intermetallic CuSn (space group Cmcm, no. 63)
functional: r²SCAN
Fermi-level density of states: 0.31 per eV per atom

U2Mn12P7 (space group P-6)
functional: r²SCAN
Fermi-level density of states: 0.70 per eV per atom

Th₆AsP₂S₃ (space group C2/m, no. 12)
functional: r²SCAN
Fermi-level density of states: 0.55 per eV per atom

intermetallic CrMnFe₆ (space group R3̄m, no. 166)
functional: r²SCAN
Fermi-level density of states: 0.78 per eV per atom

intermetallic Sc₄Ag (space group C2/m, no. 12)
functional: r²SCAN
Fermi-level density of states: 1.06 per eV per atom

PdAsSe₃ (space group P2₁/m, no. 11)
functional: r²SCAN+rVV10
Fermi-level density of states: 0.75 per eV per atom

MgIr2Sn (space group P4/mmm)
functional: r²SCAN
Fermi-level density of states: 0.50 per eV per atom

lanthanum palladium antimonide (LaPdSb) (space group P6₃/mmc, no. 194)
functional: r²SCAN+rVV10
Fermi-level density of states: 0.19 per eV per atom